| compound | space group | system | theory | remark | result | experiment |
|---|---|---|---|---|---|---|
| MgZnGeO4 | P4_122, tetragonal | - | HSE06 | - | optical dielectric constant 3.40; refractive index 1.84; birefringence 0.001; below-gap reflectance 0.088; electronic polarizability αe 7.61 Å³ per formula unit | - |
| Zr8Ga2C3N3 | P-3m1 | - | r2SCAN | - | electric field gradient (EFG) Vzz at gallium nuclei -16.3 ×10²¹ V/m²; electric field gradient asymmetry η at the gallium nucleus 0.00; magnitude of CQ(Ga) 67.5 MHz; highest zero-field quadrupole resonance frequency of the Ga nuclei 33.8 MHz | - |
| Ca3PdGe3 | Cmcm, orthorhombic | neutral C interstitial defect, 28-site supercell | r2SCAN | - | maximum host-atom displacement Δr_max 0.391 Å | - |
| Sc6SiSe5 | C2/m, monoclinic | - | r2SCAN | - | heat of formation -1.70 eV atom⁻¹ | - |
| VW5Ir6 | Immm, orthorhombic | - | r2SCAN | - | average V Bader charge 1.20 e; average W Bader charge 0.90 e; average Ir Bader charge -0.95 e | - |
| SnGe11Si2 | Cm | neutral Si vacancy (site 1 of 2), 42-atom cell, from the pure elements | LDA | doubtful: it includes the strain energy of another functional's geometry | formation energy E_f 2.35 eV | - |
| scandium oxide (Sc2O3) | R-3c, rhombohedral | - | r2SCAN | - | energy above the convex hull 37 meV/atom; E_coh per atom 7.14 eV atom⁻¹; theoretical density 3.92 g/cc | Sc2O3 (Ia-3): cohesive energy 7.07 eV per atom (heats of formation); Sc2O3 (cubic, Ia-3): density 3.864 g/cm³ (298 K) |
| Zr3Os on amorphous HfSiO4 | - | - | r2SCAN | a learned potential made the glass; this method failed a lab check: effective work function on HfO₂ | EWF 3.984 eV | - |